[r2SCAN+U] K6Co2O7 (space group P21/c), (1 0 -2) face, top layer O, then K, from the bulk band edges: surface electron affinity = 1.91 eV
[hybrid DFT (HSE06)] RbNaLi6Si2O8 (space group C2/m), (0 0 1) face, top layer Rb, then 2 O, from the bulk band edges: surface electron affinity = -1.71 eV
[DFT (r2SCAN)] NaHF2 (space group Pnnm), (0 1 0) face, top layer F, then NaH, from the bulk band edges: surface electron affinity = 1.12 eV
[AM05] Tl2ZrF6 (space group P-3m1), (10-10) face, 5.3 Å thick film: surface electron affinity = 1.76 eV